DFT results

a Pt(111) [Fm-3m]/RbBr(100) [Fm-3m] stack was studied in r2SCAN+rVV10 (remark: this method failed a lab check: work of separation), where its work of separation equals 0.568 J/m².